DFT results

Within PET-MAD-S 1.6 (machine-learned potential), SrAgF4 (space group I4/mcm) (remark: without LO-TO splitting) is found to have a highest-frequency Γ mode without LO–TO splitting of 429 cm^-1.

Within r2SCAN with HSE06 band edges, a sulfur interstitial (S<sub>i</sub>) in AcSF (space group P4/nmm) (remark: further charges may be stable) is found to have a zero-phonon transition energy for electron capture by the q = +2 defect of 1.99 eV, a structural relaxation energy after a defect of charge +2 captures an electron of 1.49 eV, an average phonon energy ⟨ħω⟩ for electron trapping at a defect of charge +2 of 30 meV, a lower limit on the Huang–Rhys factor for electron capture by a center of charge +2 of 49.1 and a classical barrier height E<sub>b</sub> for radiationless electron capture at defect charge +2 of 0.04 eV.

Within HSE06, InBF<sub>4</sub> (space group Pmn2<sub>1</sub>) is found to have an ε<sub>inf</sub> of 2.29, a refractive index of 1.51, a n<sub>max</sub> − n<sub>min</sub> of 0.008, a reflectivity below the band gap of 0.042 and an electronic polarizability of 7.30 Å³ per formula unit.

Within PBEsol, CdTl<sub>2</sub>GeS<sub>4</sub> (space group I-42m) (remark: without LO-TO splitting) is found to have a highest-frequency Γ mode without LO–TO splitting of 368 cm^-1.

Within r2SCAN with spin–orbit coupling, holes in TbLiO<sub>2</sub> (space group Pnma) (remark: The holes are so heavy that they may hop rather than move in bands, which the calculation assumes) is found to have an absolute Seebeck coefficient S(T = 300 K) at doping level N = 1e+18 cm⁻³ of 799 uV/K, an absolute Seebeck coefficient S(T = 300 K) at doping level N = 1e+19 cm⁻³ of 601 uV/K, an absolute Seebeck coefficient S(T = 300 K) at doping level N = 1e+20 cm⁻³ of 403 uV/K and an absolute Seebeck coefficient S(T = 300 K) at doping level N = 1e+21 cm⁻³ of 209 uV/K.

TaRuCoPt (space group Pmmm) was studied in PBEsol, where its average DOS within approximately ±0.2 eV of the Fermi level equals 0.685 states/eV per atom and its average v<sub>F</sub> equals 3.787 10⁵ m/s.

A neutral bromine vacancy (VBr) in NaO<sub>2</sub>Br (space group P2<sub>1</sub>/c) (calculated in a cell of 32 atoms) was studied in r2SCAN+rVV10 (remark: doubtful), where its net magnetic moment of the simulation cell (spin only) equals 0.500 μB and its maximum local spin moment equals 0.205 μB.

Within r2SCAN, a neutral scandium vacancy (VSc) in Zr<sub>2</sub>ScMgN<sub>4</sub> (space group Imma) (scandium chemical potential at its upper limit) is found to have an energy of formation of 4.45 eV.

Within vdW-DF3-opt2, EuTiO3 (space group Pm-3m) is found to have a formation enthalpy of -3.40 eV/atom.

Zn<sub>4</sub>Ir<sub>2</sub>Ca (space group I4/mmm) was studied in r2SCAN, where its N(E<sub>F</sub>) equals 0.51 per eV per atom.

Within HSE06, Ta<sub>2</sub>Ge (space group I4/mmm) is found to have an average volume per atom of 17.0 Å3/atom.

Within r2SCAN, Cu<sub>3</sub>PdLa<sub>2</sub>Sb<sub>4</sub> (space group P-4m2) is found to have a per-atom electron population of the occupied La(5d) states of 2.1, a La 5d-band center vs. E<sub>F</sub> (occupied states) of -2.85 eV, a per-atom electron population of the occupied La(4f) states of 0.2, a La 4f-band center vs. E<sub>F</sub> (occupied states) of -1.65 eV, a per-atom electron population of the occupied Pd(4d) states of 9.4 and a Pd 4d-band center vs. E<sub>F</sub> (occupied states) of -3.29 eV.